compound, space group, functional, result
hexagonal close-packed Pd, -, RPBE, volume of the conventional unit cell 31.64 Å³; number of atoms in the cell 2
TiZr2HfS4O4, "C2, monoclinic", DFT (PBEsol), conventional cell volume 418.6 Å³; number of formula units Z 2
Al3Hf3C5, "P6_3/mmc, hexagonal", DFT (PBEsol), unit cell volume (22 atoms) 259.8 Å³; volume per atom 11.81 Å³
Nb5Ni4As4, I4/m, DFT (PBE), unit cell volume 383.0 Å³; number of atoms in the cell 26
Ruddlesden-Popper TiSr2O4, "I4/mmm, tetragonal", PBE0, conventional cell volume (14 atoms) 188.9 Å³; volume per atom 13.49 Å³
GaBaLiP2, "C2/m, monoclinic", HSE06 hybrid DFT, volume of the conventional unit cell 442.0 Å³; number of atoms in the cell 20
ZnCu2O3, "P-3m1, trigonal", SevenNet-l3i5 (machine-learned potential), unit cell volume (Z = 1) 58.37 Å³; volume per atom 9.728 Å³
In3CuK2Se6, "C2/c, monoclinic", optB86b-vdW, unit cell volume (96 atoms) 2812 Å³; volume per atom 29.29 Å³
ZrHf3C4, "Pm-3m, cubic", MACE-MPA-0 (machine-learned potential), unit-cell volume (8 atoms) 101.9 Å³; volume per atom 12.73 Å³
NiBaF6, "R-3m, rhombohedral", r²SCAN+U, "conventional cell volume (hexagonal axes, 24 atoms) 323.3 Å³; volume per atom 13.47 Å³"
Na2H6PtO6, "P-3, trigonal", rVV10, volume of the unit cell (Z = 1) 135.5 Å³; volume per atom 9.033 Å³
Pd2Ca2Si, "C2/c, monoclinic", r2SCAN meta-GGA, unit-cell volume (Z = 4) 416.4 Å³; volume per atom 20.82 Å³